Computed values

Within DFT (r2SCAN), Ca2CuGa3 (Cm) is found to have a (ρλ)_max (worst transport axis) of 23.8 ×10⁻¹⁶ Ω m².
Within DFT (r2SCAN), Hf3NiRhAuAl3 (P-6, no. 174) is found to have a (ρλ)_max (worst transport axis) of 391 ×10⁻¹⁶ Ω m².
Cu5Au6Zn (P2/m, no. 10) was studied in DFT (r2SCAN), where its (ρλ)_max (worst transport axis) equals 9.36 ×10⁻¹⁶ Ω m².
Mg2HfAl5 (I4/mmm) was studied in DFT (r2SCAN), where its (ρλ)_max (worst transport axis) equals 16.1 ×10⁻¹⁶ Ω m².